Simulation summary

Q: What does r2SCAN give for LiSi3BO8 (P1) (gap: HSE06, wavelength: 589, thickness: 500)?
A: The calculated Kane energy EP of the lowest direct interband transition is 0.04 eV.

Q: What does r2SCAN give for LiNbO3-type LiO₃Ta (gap: HSE06, wavelength: 589, thickness: 500)?
A: The calculated Kane energy EP of the lowest direct interband transition is 0.44 eV.

Task: estimate the r2SCAN+rVV10 result for ordered Mg₀.₇₅Cd₀.₂₅Se (P-43m).
Answer: calculated Kane energy EP of the lowest direct interband transition 11.21 eV

Q: What does r2SCAN+rVV10 give for LaAlS3 (Pnma) (gap: HSE06, wavelength: 589, thickness: 500)?
A: The calculated Kane energy EP of the lowest direct interband transition is 0.00 eV.